First-principles data

| formula | space group | theory | dω_max/dP [cm-1/GPa] | γi of the highest-frequency mode | minimum of −∂ln ωi/∂ln V over modes with ωi ≥ 50 cm-1 | bulk modulus of elasticity [GPa] |
|---|---|---|---|---|---|---|
| MgB₂C₂ | Pnnm | DFT-r2SCAN | 4.9 | 0.52 | 0.13 | 123 |